We ran DFT (r2SCAN) on NbO(AsO4) (P4/n) and found that its cell volume is 176.0 Å³, its number of formula units Z is 2 and its volume per atom is 12.57 Å³.
When Ti2NbSi6 (#21) is calculated with MACE-MPA-0 (machine-learned potential), the unit-cell volume (18 atoms) is 256.8 Å³.
We ran DFT (PBE) on Pr2Co2I (#194) and found that its volume of the conventional unit cell is 245.6 Å³, its number of formula units Z is 2 and its volume per atom is 24.56 Å³.
When Gd5Ni2Bi (#140) is calculated with DFT (r2SCAN), the volume of the conventional unit cell is 831.7 Å³ and the number of atoms in the cell is 32.
When cinnabar-type mercury telluride is calculated with PET-MAD-S 1.6+D3(BJ) (machine-learned potential), the cell volume V (Z = 3) is 189.8 Å³ and the volume per atom is 31.63 Å³.
When Hf12PbGe5C6 (P-62m) is calculated with DFT (r2SCAN), the conventional cell volume is 388.3 Å³ and the number of formula units Z is 1.
When TiNiSb (F-43m) is calculated with DFT (LDA), the unit cell volume (Z = 4) is 196.0 Å³.
We ran PET-OMAD-S (machine-learned potential) on Hf4SiC2P (#187) and found that its unit-cell volume is 120.2 Å³ and its number of formula units Z is 1.
When CaLaCrWO6 (#7) is calculated with r2SCAN+U, the cell volume V (20 atoms) is 240.2 Å³.
When MgCNi3 (Pm-3m) is calculated with DFT (LDA), the volume of the conventional unit cell is 52.26 Å³ and the number of atoms in the cell is 5.
We ran DFT (r2SCAN) on Ba2ZrGeO6 (#225) and found that its volume of the conventional unit cell is 529.9 Å³ and its number of atoms in the cell is 40.
When enargite-type copper selenophosphate is calculated with OFR2, the unit cell volume (16 atoms) is 321.7 Å³ and the volume per atom is 20.11 Å³.
We ran DFT (r2SCAN) on Lu2Cu2In (#127) and found that its unit cell volume is 196.6 Å³ and its number of formula units Z is 2.
When GaSeBr (#156) is calculated with r2SCAN+rVV10, the cell volume is 81.78 Å³ and the number of atoms in the cell is 3.
We ran DFT (r2SCAN) on TiSiC2 (#156) and found that its unit cell volume (Z = 2) is 93.76 Å³ and its volume per atom is 11.72 Å³.
We ran DFT (r2SCAN) on ordered Cs0.5Rb0.5VAs2 (#216) and found that its unit cell volume is 1153 Å³ and its number of atoms in the cell is 32.